Calculated properties

| crystal | space group | system | theory | remark | result |
|---|---|---|---|---|---|
| LuSeCl | Pmmn | - | DD-r2SCANH | - | calculated band-gap energy 3.7 eV |
| Sc2SbTe | R3m, no. 160 | - | r2SCAN+rVV10 | - | DOS at the Fermi level (SOC included) 0.76 per eV per atom |
| KTl2AcBr6 | P21/c | - | r2SCAN+rVV10 | - | Ac-site Vzz -3.30 ×10²¹ V/m²; Ac-site field-gradient asymmetry parameter 0.65 |
| amorphous silicon aluminum boron oxide (Al/(Si+Al+B) = 0.25, B/(Si+Al+B) = 0.14) | - | - | r2SCAN with HSE06's shift | a learned potential made the glass | calculated optical band gap Eg from the Tauc plot 6.841 eV; refractive index at 633 nm 1.496 |
| AcPaPt2Ge2 | P-3m1 | - | r²SCAN | - | electronic DOS at the Fermi energy 0.13 per eV per atom |
| Zr5TiN6 | C2/m, no. 12 | neutral zirconium monovacancy (site 3 of 3), 36-atom supercell, referenced to the pure elements | PET-MAD-S 1.6 (machine-learned potential) | - | defect formation energy 2.9 eV |
| amorphous IGZO (In:Zn:Ga = 55:39:6) | - | - | r2SCAN+rVV10 | a learned potential made the glass | average Born effective charge of Ga 2.80 e; average Born effective charge of In 3.20 e; average Born effective charge of O -2.11 e; average Born effective charge of Zn 2.13 e |
| GeSiS4 | I-4, no. 82 | p-type carriers | HSE06 with spin–orbit coupling | - | thermoelectric power at 600 K and a carrier density of 1e+18 cm⁻³ 787 μV K⁻¹; thermoelectric power at 600 K and a carrier density of 1e+19 cm⁻³ 588 μV K⁻¹; thermoelectric power at 600 K and a carrier density of 1e+20 cm⁻³ 392 μV K⁻¹; thermoelectric power at 600 K and a carrier density of 1e+21 cm⁻³ 204 μV K⁻¹ |
| BeP2 | C2/c, no. 15 | - | r2SCAN+rVV10 | - | G-modulus 78 GPa; Young's modulus E 184 GPa |
| orthorhombic YGe(010) on top of SiO2(100) [P41212] | - | - | r2SCAN+rVV10 | - | minimum atom–atom distance between film and substrate 2.09 angstrom |
| Cmcm ZrGe2(010) on P-421m AgYTe2(100) | - | - | r2SCAN+rVV10 with HSE06 band edges | this method failed a lab check: a barrier's change between two metals on one substrate | n-type SBH 0.854 eV; p-type SBH 0.583 eV |
| La2Pd2Cu3 | C2/m | - | r²SCAN | metallic, and in good metals electrons carry most of the heat | ratio of bulk to shear moduli (K/G) 3.18; compressional wave velocity 3.61 km s⁻¹; sound velocity vT (shear mode) 1.70 km s⁻¹; vm 1.91 km s⁻¹; Debye temperature TD 209 K; κph,min 0.53 W/(m·K) |
| Li2MgPbSe3S | P1, no. 1 | - | optB88-vdW | - | cell volume per atom 26 Å^3/atom |
| CsZnP | P-6m2 | - | optB88-vdW | without LO-TO splitting | maximum zone-center phonon frequency (no LO-TO splitting) 312 cm-1 |
| CuPd2F6 | P42/mnm, no. 136 | - | r2SCAN+U | - | E_f -1.6 eV/atom |
| Fe3CrN4(100) surface | P-4m2, no. 115 | - | r²SCAN | - | specific surface energy 1.7 J m⁻² |
| TaV2 on a Ge(110) substrate | - | - | r²SCAN | - | interface energy per unit area 0.41 J m⁻² |
| Tm2CuO4 | Cmce, no. 64 | - | r2SCAN+U | - | mass density 9.20 g/cc; energy above the convex hull of competing phases 27 meV per atom |
| Nb6Pd7Al16(110) surface | Fm-3m, no. 225 | - | r2SCAN+rVV10 | - | specific surface energy 1.8 J m⁻² |
| La4Pd3Au | Pmm2, no. 25 | - | r²SCAN | - | Au 5d electron count per atom (filled states) 9.5; occupied Au 5d band centre relative to EF -5.25 eV |
| Cu2MgGeTe4 | I-42m, no. 121 | - | HSE06 with spin–orbit coupling | - | σ/τ at zero doping and T = 600 K 0.0049 ×10¹⁸ per Ω m s; σ/τ at zero doping and T = 900 K 0.088 ×10¹⁸ per Ω m s |
| Mg3Pd2In2 | R-3m, no. 166 | - | r²SCAN | - | NN Pd–In separation 2.69 angstrom; NN Mg–Pd separation 2.70 angstrom; shortest Mg–Mg bond length 2.92 angstrom |
| NbRh on H-terminated diamond(110) | - | - | r2SCAN with HSE06 band edges | this method failed its lab check | n-type SBH 4.85 eV; p-type SBH 0.44 eV |
| MgPdGa | Pnma, no. 62 | - | r²SCAN | - | Mg-site Vzz -0.90 ×10²¹ V/m²; Mg-site field-gradient asymmetry parameter 0.64; abs(CQ) for Mg 4.31 MHz; max. NQR freq. (Mg) 1.21 MHz; Pd-site Vzz 2.89 ×10²¹ V/m²; Pd-site field-gradient asymmetry parameter 0.63 |